Calculated properties

orthorhombic GeTeO4 (space group Cmmm, No. 65)
functional: LDA
unit cell volume: 139.7 Å³
number of formula units Z: 2

monoclinic Ag3InF7 (space group Cm, No. 8)
functional: r²SCAN+rVV10
unit cell volume: 307.3 Å³
number of atoms in the cell: 22

rhombohedral Lu2S3 (lutetium sesquisulfide) (space group R-3, No. 148)
functional: WC
unit cell volume (hexagonal axes): 717.9 Å³
number of atoms in the cell: 30

tetragonal W2Ru3Al (space group P4/mmm, No. 123)
functional: HSE12s+SOC
unit cell volume (Z = 1): 83.87 Å³

monoclinic Ca2LaYGa4Si3Ge (space group Cm, No. 8)
functional: HSE06
unit cell volume (Z = 2): 526.8 Å³

RuIrSe4 (space group P21/m)
functional: r²SCAN+rVV10
unit cell volume: 458.9 Å³
number of atoms in the cell: 24

orthorhombic Y2IrPdGa4 (space group Amm2, No. 38)
functional: r2SCAN
unit cell volume: 291.8 Å³
number of atoms in the cell: 16

Pd3SeS5 (space group P21)
functional: r²SCAN+rVV10
unit cell volume (18 atoms): 352.6 Å³
volume per atom: 19.59 Å³

monazite-type strontium chromate(VI)
functional: LAK
unit cell volume (Z = 4): 347.8 Å³
volume per atom: 14.49 Å³

rhombohedral In5P2As2Sb (space group R3m, No. 160)
functional: LDA
unit cell volume (hexagonal axes): 827.3 Å³
number of atoms in the cell: 30

trigonal MgCd2Sn3O6 (space group P3m1, No. 156)
functional: MACE-MPA-0 (machine-learned potential)
unit cell volume (12 atoms): 204.4 Å³

NiIr (space group C2/m)
functional: r2SCAN
unit cell volume (8 atoms): 100.2 Å³